According to r²SCAN, orthorhombic SrNiIn$_2$ (Cmcm) has a share of sunlight that a flat surface absorbs of 42 %, a plasmonic quality −ε1/ε2 at 633 nm of 0.03, a reflectance at 633 nm of 47 %, a transmittance of daylight through a film 10 nm thick of 31 %, a contrast of the reflectance between polarisations at 633 nm of 18 points and a ratio of the second-greatest to the greatest of the three principal plasma energies of 0.83.